Calculated properties

## Pt5InSi [P4/mmm, tetragonal]
r²SCAN results
calculated density: 16.69 g/cm³
ΔE vs. competing phases: -5 meV/atom
cohesion energy: 5.67 eV atom⁻¹
DOS at the Fermi level: 0.41 per eV per atom

## GaHfSbO6 [P2_1, monoclinic]
r2SCAN+rVV10 results
calculated density: 7.77 g/cm³
ΔE vs. competing phases: 40 meV/atom
cohesion energy: 5.79 eV atom⁻¹

## La3Pt2Cu [Pnma, orthorhombic]
r²SCAN results
calculated density: 9.37 g/cm³
ΔE vs. competing phases: 30 meV/atom
cohesion energy: 5.40 eV atom⁻¹
DOS at the Fermi level: 0.87 per eV per atom

## MgBe2P2 [P-3m1, trigonal]
r²SCAN results
calculated density: 2.43 g/cm³
ΔE vs. competing phases: -81 meV/atom
cohesion energy: 3.79 eV atom⁻¹

## amorphous Ge–Te–Se (24 at.% Ge, 22 at.% Te and 54 at.% Se)
r2SCAN+rVV10 results
remark: a learned potential made the glass
mass density (ρ): 4.53 g/cm³

## Y2Ni2In [Cmmm, orthorhombic]
r2SCAN+rVV10 results
calculated density: 6.78 g/cm³
ΔE vs. competing phases: -30 meV/atom
cohesion energy: 4.76 eV atom⁻¹
DOS at the Fermi level: 0.52 per eV per atom

## CuPt4S8 [R-3m, rhombohedral]
r²SCAN results
calculated density: 7.37 g/cm³

## MgZn6Ga [Pmm2, orthorhombic]
r²SCAN results
remark: elastically unstable
calculated density: 6.30 g/cm³

## CuGa3P2Te2 [P-4m2, tetragonal]
r²SCAN results
calculated density: 5.20 g/cm³
ΔE vs. competing phases: 43 meV/atom
cohesion energy: 3.36 eV atom⁻¹

## Cu16Cd7ZnSi8Te8S24 [Cm, monoclinic], spin-unpolarized
r2SCANh results
calculated density: 4.81 g/cm³

## amorphous zirconium silicon oxide (Si/(Zr+Si) = 0.41)
r2SCAN+rVV10 results
remark: a learned potential made the glass
mass density (ρ): 4.08 g/cm³

## amorphous Ge14As8Se78
r2SCAN+rVV10 results
remark: a learned potential made the glass
mass density (ρ): 4.18 g/cm³